Computed values

At the DFT (r2SCAN) level, tetragonal Au₃CuPd₄ [No. 139] shows an energy above the convex hull of 20 meV atom⁻¹, an E_coh per atom of 3.91 eV per atom, a N(EF) of 0.49 per eV per atom, a bare Sommerfeld coefficient of 9.20 mJ/(mol K²), a crystallographic density Dx of 14.48 g/cm³ and an energy of formation including the spin-orbit interaction of -0.104 eV per atom.
According to DFT (r2SCAN), tetragonal Ni₉V₂As [No. 123] has an energy above the convex hull of 52 meV atom⁻¹, an E_coh per atom of 4.67 eV per atom, a N(EF) of 0.80 per eV per atom, a bare Sommerfeld coefficient of 22.6 mJ/(mol K²) and a crystallographic density Dx of 8.84 g/cm³.
According to DFT (r2SCAN), tetragonal Cu₂Mg₂La [No. 139] has an energy above the convex hull of 35 meV atom⁻¹, an E_coh per atom of 3.16 eV per atom, a N(EF) of 0.66 per eV per atom, a bare Sommerfeld coefficient of 7.75 mJ/(mol K²) and a crystallographic density Dx of 4.96 g/cm³.
At the DFT (r2SCAN) level, monoclinic Al₃Pt₂Sc₂Ge [No. 8] shows an energy above the convex hull of 59 meV atom⁻¹, an E_coh per atom of 5.26 eV per atom, a N(EF) of 0.24 per eV per atom, a bare Sommerfeld coefficient of 4.48 mJ/(mol K²), a crystallographic density Dx of 7.70 g/cm³ and an energy of formation including the spin-orbit interaction of -0.999 eV per atom.
According to DFT (r2SCAN), trigonal Al₂Ta₃TiC₂ [No. 156] has an energy above the convex hull of 9 meV atom⁻¹, an E_coh per atom of 7.04 eV per atom, a N(EF) of 0.34 per eV per atom, a bare Sommerfeld coefficient of 6.32 mJ/(mol K²), a crystallographic density Dx of 9.81 g/cm³ and an energy of formation including the spin-orbit interaction of -0.669 eV per atom.
According to DFT (r2SCAN), cubic ZnAg₂La [No. 225] has an energy above the convex hull of 146 meV atom⁻¹, an E_coh per atom of 2.95 eV per atom, a N(EF) of 1.11 per eV per atom, a bare Sommerfeld coefficient of 10.44 mJ/(mol K²) and a crystallographic density Dx of 7.90 g/cm³.
According to DFT (r2SCAN), Mg3AgZn2 [Cmmm] has an energy above the convex hull of 44 meV atom⁻¹, an E_coh per atom of 1.94 eV per atom, a N(EF) of 0.27 per eV per atom, a bare Sommerfeld coefficient of 3.90 mJ/(mol K²) and a crystallographic density Dx of 4.91 g/cm³.
At the DFT (r2SCAN) level, rhombohedral IrRh₂La₆N [No. 146] shows an energy above the convex hull of 93 meV atom⁻¹, an E_coh per atom of 5.41 eV per atom, a N(EF) of 0.37 per eV per atom, a bare Sommerfeld coefficient of 8.6 mJ/(mol K²), a crystallographic density Dx of 7.44 g/cm³ and an energy of formation including the spin-orbit interaction of -0.761 eV per atom.
At the DFT (r2SCAN) level, YMgB14 [Imma] shows an energy above the convex hull of 41 meV atom⁻¹, an E_coh per atom of 6.03 eV per atom, a N(EF) of 0.11 per eV per atom, a bare Sommerfeld coefficient of 4.2 mJ/(mol K²) and a crystallographic density Dx of 3.39 g/cm³.
At the DFT (r2SCAN) level, La8Cu2Zn [C2/m] shows an energy above the convex hull of 10 meV atom⁻¹, an E_coh per atom of 3.82 eV per atom, a N(EF) of 0.95 per eV per atom, a bare Sommerfeld coefficient of 24.5 mJ/(mol K²) and a crystallographic density Dx of 6.52 g/cm³.
According to DFT (r2SCAN), cubic ZnMgSrBa [No. 216] has an energy above the convex hull of 87 meV atom⁻¹, an E_coh per atom of 1.81 eV per atom, a N(EF) of 0.80 per eV per atom, a bare Sommerfeld coefficient of 7.56 mJ/(mol K²) and a crystallographic density Dx of 3.68 g/cm³.
At the DFT (r2SCAN) level, rhombohedral NaZnC₂O₆ [No. 148] shows an energy above the convex hull of 57 meV atom⁻¹, an E_coh per atom of 4.99 eV per atom, a N(EF) of 0.22 per eV per atom, a bare Sommerfeld coefficient of 5.2 mJ/(mol K²) and a crystallographic density Dx of 3.26 g/cm³.
According to DFT (r2SCAN), monoclinic Ti₄AsTe₅ [No. 12] has an energy above the convex hull of 71 meV atom⁻¹, an E_coh per atom of 4.12 eV per atom, a N(EF) of 0.45 per eV per atom, a bare Sommerfeld coefficient of 10.6 mJ/(mol K²), a crystallographic density Dx of 6.16 g/cm³ and an energy of formation including the spin-orbit interaction of -0.823 eV per atom.
According to DFT (r2SCAN), tetragonal TaZr₄N₄ [No. 87] has an energy above the convex hull of 73 meV atom⁻¹, an E_coh per atom of 7.21 eV per atom, a N(EF) of 0.28 per eV per atom, a bare Sommerfeld coefficient of 6.03 mJ/(mol K²), a crystallographic density Dx of 8.58 g/cm³ and an energy of formation including the spin-orbit interaction of -1.662 eV per atom.
At the DFT (r2SCAN) level, trigonal CdMgEuAs₂ [No. 156] shows an energy above the convex hull of 0.0 meV atom⁻¹, an E_coh per atom of 3.11 eV per atom, a N(EF) of 0.02 per eV per atom, a bare Sommerfeld coefficient of 0.25 mJ/(mol K²) and a crystallographic density Dx of 5.91 g/cm³.
According to DFT (r2SCAN), tetragonal ZnPt₄Y₂Ge₃ [No. 115] has an energy above the convex hull of 23 meV atom⁻¹, an E_coh per atom of 5.36 eV per atom, a N(EF) of 0.45 per eV per atom, a bare Sommerfeld coefficient of 10.7 mJ/(mol K²), a crystallographic density Dx of 11.29 g/cm³ and an energy of formation including the spin-orbit interaction of -0.931 eV per atom.
According to DFT (r2SCAN), cubic AuNi₄La [No. 216] has an energy above the convex hull of 114 meV atom⁻¹, an E_coh per atom of 4.55 eV per atom, a N(EF) of 0.78 per eV per atom, a bare Sommerfeld coefficient of 11.04 mJ/(mol K²), a crystallographic density Dx of 10.64 g/cm³ and an energy of formation including the spin-orbit interaction of -0.228 eV per atom.
According to DFT (r2SCAN), MnCoAs [Pnma] has an energy above the convex hull of 37 meV atom⁻¹, an E_coh per atom of 3.90 eV per atom, a N(EF) of 0.26 per eV per atom, a bare Sommerfeld coefficient of 1.80 mJ/(mol K²) and a crystallographic density Dx of 7.87 g/cm³.
At the DFT (r2SCAN) level, orthorhombic GaAu₃La₄ [No. 25] shows an energy above the convex hull of 35 meV atom⁻¹, an E_coh per atom of 4.42 eV per atom, a N(EF) of 0.85 per eV per atom, a bare Sommerfeld coefficient of 16.00 mJ/(mol K²), a crystallographic density Dx of 9.05 g/cm³ and an energy of formation including the spin-orbit interaction of -0.836 eV per atom.
According to DFT (r2SCAN), Fe2Ni5Rh5 [C2/m] has an energy above the convex hull of 53 meV atom⁻¹, an E_coh per atom of 5.02 eV per atom, a N(EF) of 0.80 per eV per atom, a bare Sommerfeld coefficient of 22.6 mJ/(mol K²) and a crystallographic density Dx of 10.25 g/cm³.
According to DFT (r2SCAN), hexagonal Al₃CuTi₃Ge₂ [No. 189] has an energy above the convex hull of 62 meV atom⁻¹, an E_coh per atom of 4.52 eV per atom, a N(EF) of 0.34 per eV per atom, a bare Sommerfeld coefficient of 7.20 mJ/(mol K²) and a crystallographic density Dx of 5.27 g/cm³.
At the DFT (r2SCAN) level, orthorhombic FeMnP shows an energy above the convex hull of 36 meV atom⁻¹, an E_coh per atom of 4.26 eV per atom, a N(EF) of 0.19 per eV per atom, a bare Sommerfeld coefficient of 1.35 mJ/(mol K²) and a crystallographic density Dx of 6.78 g/cm³.
According to DFT (r2SCAN), tetragonal GaIn₂RuBa [No. 123] has an energy above the convex hull of 105 meV atom⁻¹, an E_coh per atom of 3.61 eV per atom, a N(EF) of 0.66 per eV per atom, a bare Sommerfeld coefficient of 7.80 mJ/(mol K²) and a crystallographic density Dx of 6.85 g/cm³.
At the DFT (r2SCAN) level, rhombohedral IrFe₃Si₄ [No. 146] shows an energy above the convex hull of 35 meV atom⁻¹, an E_coh per atom of 5.34 eV per atom, a N(EF) of 0.46 per eV per atom, a bare Sommerfeld coefficient of 8.72 mJ/(mol K²), a crystallographic density Dx of 8.38 g/cm³ and an energy of formation including the spin-orbit interaction of -0.356 eV per atom.
According to DFT (r2SCAN), Sr12MgGa6 [Im-3] has an energy above the convex hull of 69 meV atom⁻¹, an E_coh per atom of 2.39 eV per atom, a N(EF) of 0.70 per eV per atom, a bare Sommerfeld coefficient of 31.5 mJ/(mol K²) and a crystallographic density Dx of 3.34 g/cm³.
At the DFT (r2SCAN) level, tetragonal GaNb₅Ge₂ [No. 140] shows an energy above the convex hull of 0.0 meV atom⁻¹, an E_coh per atom of 5.87 eV per atom, a N(EF) of 0.61 per eV per atom, a bare Sommerfeld coefficient of 11.60 mJ/(mol K²) and a crystallographic density Dx of 8.45 g/cm³.
At the DFT (r2SCAN) level, trigonal AcLaLi₂Si₂ [No. 164] shows an energy above the convex hull of 4 meV atom⁻¹, an E_coh per atom of 3.91 eV per atom, a N(EF) of 0.10 per eV per atom, a bare Sommerfeld coefficient of 1.50 mJ/(mol K²), a crystallographic density Dx of 4.93 g/cm³ and an energy of formation including the spin-orbit interaction of -0.584 eV per atom.
At the DFT (r2SCAN) level, trigonal Ag₂ScYGe₂ [No. 156] shows an energy above the convex hull of 58 meV atom⁻¹, an E_coh per atom of 4.21 eV per atom, a N(EF) of 0.12 per eV per atom, a bare Sommerfeld coefficient of 1.68 mJ/(mol K²) and a crystallographic density Dx of 6.88 g/cm³.
According to DFT (r2SCAN), orthorhombic InAgCu₂ [No. 44] has an energy above the convex hull of 78 meV atom⁻¹, an E_coh per atom of 3.23 eV per atom, a N(EF) of 0.25 per eV per atom, a bare Sommerfeld coefficient of 2.32 mJ/(mol K²) and a crystallographic density Dx of 9.46 g/cm³.
At the DFT (r2SCAN) level, orthorhombic Pt₂LaSb [No. 62] shows an energy above the convex hull of 76 meV atom⁻¹, an E_coh per atom of 5.49 eV per atom, a N(EF) of 0.16 per eV per atom, a bare Sommerfeld coefficient of 1.48 mJ/(mol K²), a crystallographic density Dx of 12.07 g/cm³ and an energy of formation including the spin-orbit interaction of -0.981 eV per atom.
At the DFT (r2SCAN) level, tetragonal AuCuPdNi [No. 119] shows an energy above the convex hull of 80 meV atom⁻¹, an E_coh per atom of 4.04 eV per atom, a N(EF) of 0.62 per eV per atom, a bare Sommerfeld coefficient of 5.84 mJ/(mol K²), a crystallographic density Dx of 12.89 g/cm³ and an energy of formation including the spin-orbit interaction of -0.035 eV per atom.
According to DFT (r2SCAN), orthorhombic Ag₄LaCa₂ [No. 71] has an energy above the convex hull of 26 meV atom⁻¹, an E_coh per atom of 3.08 eV per atom, a N(EF) of 0.59 per eV per atom, a bare Sommerfeld coefficient of 9.73 mJ/(mol K²) and a crystallographic density Dx of 5.91 g/cm³.